* 2H-SnS2 (P-3m1), +3% shear strain between [11-20] and [1-100]: PBEsol on HSE06 bands + SOC orientation-averaged electron mobility at 300 K 74.15 cm²/(V s); vs experimental value: unstrained SnS2 (P-3m1): electron mobility 50 cm²/(V s) (single crystal)